With r²SCAN, we obtain for Ba2NiIr3Sn4 (P-4m2) a plasma energy ħω_p of 3.41 eV, an rms electron group velocity at EF of 3.76 ×10⁵ m/s, a bulk resistivity × electron mean free path of 17.4 ×10⁻¹⁶ Ω m², a minimum plasma frequency of 1.63 eV, a maximum Drude plasma frequency of 4.02 eV and a ρλ product along the best axis of 12.6 ×10⁻¹⁶ Ω m².

Calculations on Ti2PdSi2 (C2/m) with r²SCAN yield a plasma energy ħω_p of 2.37 eV, an rms electron group velocity at EF of 2.42 ×10⁵ m/s, a bulk resistivity × electron mean free path of 23.1 ×10⁻¹⁶ Ω m², a minimum plasma frequency of 2.10 eV, a maximum Drude plasma frequency of 2.51 eV and a ρλ product along the best axis of 21.1 ×10⁻¹⁶ Ω m².

With r2SCAN+rVV10, we obtain for BiPd2Te2 (P63/mmc) a plasma energy ħω_p of 4.64 eV, an rms electron group velocity at EF of 6.57 ×10⁵ m/s, a bulk resistivity × electron mean free path of 15.5 ×10⁻¹⁶ Ω m², a minimum plasma frequency of 4.40 eV, a maximum Drude plasma frequency of 4.76 eV and a ρλ product along the best axis of 14.9 ×10⁻¹⁶ Ω m².

Calculations on Pd8SnTe2 (Cm) with r²SCAN yield a plasma energy ħω_p of 3.33 eV, an rms electron group velocity at EF of 4.56 ×10⁵ m/s, a bulk resistivity × electron mean free path of 21.4 ×10⁻¹⁶ Ω m², a minimum plasma frequency of 2.49 eV, a maximum Drude plasma frequency of 3.98 eV and a ρλ product along the best axis of 15.3 ×10⁻¹⁶ Ω m².